Within DFT-r2SCAN, ZnInAsSe (Pmn21) is found to have a density of 5.41 g/cm³, an energy above competing phases of 32 meV/atom and a cohesive energy of 2.90 eV/atom.

SrCuMn2O5 (P2/c) was studied in r2SCAN+U, where its density equals 5.43 g/cm³ and its energy above competing phases equals 40 meV/atom.

Within HSEsol, trigonal BiSbTe (#156) is found to have a density of 7.82 g/cm³ and an energy above competing phases of 7 meV/atom.

Within DFT-r2SCAN, hexagonal Ta₆FeAl₂ (#189) is found to have a density of 13.24 g/cm³, a mean distance to the nearest neighbour of 2.620 Å, a lattice constant a of 7.328 Å, a lattice constant c of 3.223 Å and a mean distance from the Ta site to its first shell of neighbours of 2.900 Å.